Calculated properties

## RbMgF3 (Pm-3m)
LDA results
unit-cell volume (Z = 1): 63.02 Å³

## orthorhombic intermetallic Ti3AuAl2 (Cmmm, No. 65)
r2SCAN results
unit cell volume: 193.1 Å³
number of atoms in the cell: 12
volume per atom: 16.09 Å³

## tetragonal yttrium telluride (Y2Te3) (P-4m2, No. 115)
optB86b-vdW results
volume of the unit cell: 155.0 Å³
number of atoms in the cell: 5

## CaMg2As2 (P-3m1)
r2SCAN+rVV10 results
volume of the unit cell (Z = 1): 114.9 Å³

## trigonal gallium aluminum nitride (Ga5AlN6) (P31m, No. 157)
LDA results
conventional cell volume: 132.5 Å³
number of formula units Z: 1

## orthorhombic intermetallic VFeCoAu (Pmmm, No. 47)
PET-OMat-S (machine-learned potential) results
unit cell volume (4 atoms): 52.50 Å³

## monoclinic molybdenum boride (MoB2) (C2/m, No. 12)
r2SCAN results
conventional cell volume: 227.8 Å³
number of formula units Z: 8

## rhombohedral intermetallic BaPt2In (R-3m, No. 166)
PBEsol results
volume of the conventional unit cell (hexagonal axes): 301.9 Å³
number of atoms in the cell: 12
volume per atom: 25.16 Å³